FeZrAs (P-62m, no. 189)
functional: r²SCAN
unit cell volume: 142.5 Å³
number of atoms in the cell: 9
volume per atom: 15.83 Å³

SnPbCl6 (Pmma, no. 51)
functional: LDA
unit cell volume: 416.6 Å³
number of atoms in the cell: 16
volume per atom: 26.04 Å³

YTiNi4Ga2 (P-6m2)
functional: GGA-PBEsol
unit cell volume (8 atoms): 114.5 Å³

cubic perovskite NbBaO3
functional: r²SCAN
unit cell volume: 68.95 Å³
number of atoms in the cell: 5

HgAu2Li2Hf (Cm, no. 8)
functional: MACE-MPA-0 (machine-learned potential)
remark: doubtful: it relaxed to a cell whose proportions differ from the given one's by over 8%
unit cell volume (Z = 2): 224.3 Å³
volume per atom: 18.69 Å³

beta-cristobalite silicon dioxide (I-42d, no. 122)
functional: PBE0
unit cell volume: 184.6 Å³
number of atoms in the cell: 12

PtRbF6 (P-1, no. 2)
functional: r²SCAN
unit cell volume (Z = 1): 125.3 Å³
volume per atom: 15.66 Å³

Cd2AsCl (P3m1, no. 156)
functional: GGA-PBE
unit cell volume: 124.8 Å³
number of atoms in the cell: 4